formula  symmetry  method  valence spin splitting [meV]  conduction spin splitting [meV]
tetragonal SrPbBi2TiNb2O12  I4mm  r²SCAN + SOC  0.00  0.00